Within r2SCAN, tetragonal YHfCo2 (P4/mmm) is found to have a Fermi-level density of states g(EF) in the presence of SOC of 0.43 per eV per atom and a cohesive energy per atom with spin-orbit coupling (SOC) of 5.10 eV per atom.
rhombohedral Ag3ThI8 (R-3m) was studied in r2SCAN+rVV10, where its Fermi-level density of states g(EF) in the presence of SOC equals 0.92 per eV per atom.
Within r2SCAN+rVV10, LiReBr6 (C2/m) is found to have a Fermi-level density of states g(EF) in the presence of SOC of 0.32 per eV per atom.
Within r2SCAN, Ta5Mo2 (C2/m) is found to have a Fermi-level density of states g(EF) in the presence of SOC of 0.88 per eV per atom.
Within r2SCAN, cubic TaFeCoGa (F-43m) is found to have a Fermi-level density of states g(EF) in the presence of SOC of 0.28 per eV per atom.
Within r2SCAN+rVV10, orthorhombic SrZnBi2 (Pnma) is found to have a Fermi-level density of states g(EF) in the presence of SOC of 0.13 per eV per atom.
WMo3Te2Se4S2 (P3m1) was studied in r2SCAN+rVV10, where its Fermi-level density of states g(EF) in the presence of SOC equals 0.08 per eV per atom.
Fe2Rh6Pt (C2/m) was studied in r2SCAN, where its Fermi-level density of states g(EF) in the presence of SOC equals 0.92 per eV per atom and its cohesive energy per atom with spin-orbit coupling (SOC) equals 5.20 eV per atom.
Ir6ZnAl5 (Cmmm) was studied in r2SCAN, where its Fermi-level density of states g(EF) in the presence of SOC equals 0.11 per eV per atom and its cohesive energy per atom with spin-orbit coupling (SOC) equals 5.73 eV per atom.
tetragonal BaTa5O8 (P4/m) was studied in r2SCAN, where its Fermi-level density of states g(EF) in the presence of SOC equals 0.12 per eV per atom.
Within r2SCAN, monoclinic Mg2Pt2In (C2/c) is found to have a Fermi-level density of states g(EF) in the presence of SOC of 0.25 per eV per atom.
Within r2SCAN, Pd8AlBi2 (C2/m) is found to have a Fermi-level density of states g(EF) in the presence of SOC of 0.36 per eV per atom.
Within r2SCAN, trigonal La2Au4ZnSn (P-3m1) is found to have a Fermi-level density of states g(EF) in the presence of SOC of 0.67 per eV per atom.
tetragonal VFe2Pt3 (P4/mmm) was studied in r2SCAN, where its Fermi-level density of states g(EF) in the presence of SOC equals 0.50 per eV per atom and its cohesive energy per atom with spin-orbit coupling (SOC) equals 5.31 eV per atom.
Within r2SCAN, tetragonal La6FeCoSn2 (I4mm) is found to have a Fermi-level density of states g(EF) in the presence of SOC of 0.59 per eV per atom.
tetragonal Rh2IrAl3 (P4/mmm) was studied in r2SCAN, where its Fermi-level density of states g(EF) in the presence of SOC equals 0.21 per eV per atom and its cohesive energy per atom with spin-orbit coupling (SOC) equals 5.73 eV per atom.
Within r2SCAN, LiYbSe2 (P63/mmc) is found to have a Fermi-level density of states g(EF) in the presence of SOC of 0.65 per eV per atom.
cubic Li2AuGe (F-43m) was studied in r2SCAN, where its Fermi-level density of states g(EF) in the presence of SOC equals 0.25 per eV per atom.
Within r2SCAN, monoclinic Mo2Rh3Ir3 (Pm) is found to have a Fermi-level density of states g(EF) in the presence of SOC of 0.68 per eV per atom.
Within r2SCAN, Hf3TaRu2 (P4/mmm) is found to have a Fermi-level density of states g(EF) in the presence of SOC of 0.66 per eV per atom and a cohesive energy per atom with spin-orbit coupling (SOC) of 6.83 eV per atom.
Hf3Cu2Ga4 (C2/m) was studied in r2SCAN, where its Fermi-level density of states g(EF) in the presence of SOC equals 0.38 per eV per atom.
Within r2SCAN, MgHfTi (Cmcm) is found to have a Fermi-level density of states g(EF) in the presence of SOC of 0.66 per eV per atom and a cohesive energy per atom with spin-orbit coupling (SOC) of 4.05 eV per atom.
Within r2SCAN, trigonal Hf3TiSb2P2 (P3m1) is found to have a Fermi-level density of states g(EF) in the presence of SOC of 0.24 per eV per atom.
Ag2CuAlTe4 (I-4) was studied in r2SCAN+rVV10, where its Fermi-level density of states g(EF) in the presence of SOC equals 0.61 per eV per atom.